crystal; symmetry; functional; result
CsCl-type TaMo; -; DFT (r2SCAN); cell volume (2 atoms) 33.35 Å³
orthorhombic Ga₃Al₃P₄Bi₂; Pmm2; DFT (r2SCAN); cell volume (12 atoms) 283.9 Å³
monoclinic Mg₂CdZn₂Se₅; C2; DFT (r2SCAN); "cell volume 505.4 Å³; number of formula units Z 2; volume per atom 25.27 Å³"
orthorhombic Pb₂BiInS₅; Cmc2₁; DFT (PBEsol); "cell volume 865.2 Å³; number of atoms in the cell 36"